Within r2SCAN meta-GGA, InZr (P4/mmm) is found to have a volume of the conventional unit cell of 43.88 Å³ and a number of atoms in the cell of 2.

Within r2SCAN+rVV10, TiMnSe5 (P21/m) is found to have a volume of the conventional unit cell (Z = 2) of 303.8 Å³.

Mg2K2PSb (P4mm) was studied in DFT (PBEsol), where its volume of the conventional unit cell (6 atoms) equals 167.3 Å³.

Within r2SCAN meta-GGA, AlCu4Ca (Cmmm) is found to have a volume of the conventional unit cell of 184.0 Å³, a number of formula units Z of 2 and a volume per atom of 15.33 Å³.

Within r2SCAN+rVV10, C16H16S8 (P21/c) is found to have a volume of the conventional unit cell (Z = 2) of 1029 Å³.

orthorhombic chrome carbide was studied in r2SCAN meta-GGA, where its volume of the conventional unit cell equals 178.2 Å³ and its number of atoms in the cell equals 20.

Within SevenNet-l3i5 (machine-learned potential), Hf2PbBaO6 (Fm-3m) is found to have a volume of the conventional unit cell (40 atoms) of 584.5 Å³.

Ti2Au2C (R-3m) was studied in MACE-MPA-0 (machine-learned potential), where its volume of the conventional unit cell (hexagonal axes) equals 225.1 Å³ and its number of atoms in the cell equals 15.

Within DFT (PBEsol), RhW (P-1) is found to have a volume of the conventional unit cell (4 atoms) of 57.75 Å³ and a volume per atom of 14.44 Å³.

Within DFT (PBE), In4Cu (I4/mmm) is found to have a volume of the conventional unit cell (Z = 2) of 236.0 Å³.

cinnabar (HgS) (P3221) was studied in vdW-DF, where its volume of the conventional unit cell (Z = 3) equals 145.2 Å³ and its volume per atom equals 24.20 Å³.

Within RPBE, NaLaO2 (I41/amd) is found to have a volume of the conventional unit cell (Z = 4) of 274.6 Å³ and a volume per atom of 17.16 Å³.

Ca3BaO4 (Cmmm) was studied in r2SCAN meta-GGA, where its volume of the conventional unit cell equals 250.7 Å³, its number of formula units Z equals 2 and its volume per atom equals 15.67 Å³.

silica (SiO2) (Pna21) was studied in non-SCC DFTB (tight binding), where its volume of the conventional unit cell (Z = 4) equals 167.2 Å³ and its volume per atom equals 13.93 Å³.

Within r2SCAN meta-GGA, NbCsB2O6 (Pmn21) is found to have a volume of the conventional unit cell (Z = 2) of 295.6 Å³.

η-manganese(II) nitride was studied in r2SCAN+rVV10, where its volume of the conventional unit cell (Z = 2) equals 104.6 Å³ and its volume per atom equals 10.46 Å³.

Within HSEsol, SnNi (P63/mmc) is found to have a volume of the conventional unit cell (Z = 2) of 65.49 Å³.

Within SevenNet-l3i5 (machine-learned potential), MgNa4Te2Cl2 (I4/mmm) is found to have a volume of the conventional unit cell of 467.7 Å³ and a number of formula units Z of 2.

Within DFT (PBEsol), CuSbOSe (R3m) is found to have a volume of the conventional unit cell (hexagonal axes, Z = 3) of 216.8 Å³.

BiAgZn2O4 (Pmc21) was studied in MACE-MPA-0 (machine-learned potential), where its volume of the conventional unit cell (Z = 2) equals 226.7 Å³.

Cd2Pb4Se5Te (P-3m1) was studied in r2SCAN+SOC, where its volume of the conventional unit cell equals 335.6 Å³, its number of formula units Z equals 1 and its volume per atom equals 27.97 Å³.

SnTi2 (P63/mmc) was studied in OFR2, where its volume of the conventional unit cell equals 107.2 Å³ and its number of atoms in the cell equals 6.

Within DFT (PBEsol), Ag4Cu4Bi3Sb (P-43m) is found to have a volume of the conventional unit cell of 240.5 Å³ and a number of atoms in the cell of 12.

epsilon-tantalum nitride (P-62m) was studied in DFT (PBE), where its volume of the conventional unit cell equals 69.28 Å³ and its number of atoms in the cell equals 6.

Within r2SCAN+rVV10, PdNiGeSi (P21/m) is found to have a volume of the conventional unit cell of 111.6 Å³ and a number of formula units Z of 2.

Within DFT (PBEsol), Fe3Mn2 (Fmmm) is found to have a volume of the conventional unit cell (Z = 4) of 214.2 Å³ and a volume per atom of 10.71 Å³.

Ba3ZrTi2O9 (Pmm2) was studied in r2SCAN meta-GGA, where its volume of the conventional unit cell equals 205.2 Å³ and its number of atoms in the cell equals 15.

bcc niobium was studied in vdW-DF-cx, where its volume of the conventional unit cell equals 35.32 Å³ and its number of atoms in the cell equals 2.

Within r2SCAN meta-GGA, SnPdAg2 (Pmmn) is found to have a volume of the conventional unit cell (Z = 2) of 141.8 Å³.

Within EAM (force field), MoTa (Pm-3m) is found to have a volume of the conventional unit cell of 33.45 Å³ and a number of formula units Z of 1.

AgSb (P-1) was studied in r2SCAN meta-GGA, where its volume of the conventional unit cell (4 atoms) equals 96.28 Å³.

yttrium fluoroselenide (YSeF) (Cmcm) was studied in r2SCANh, where its volume of the conventional unit cell equals 262.2 Å³ and its number of formula units Z equals 4.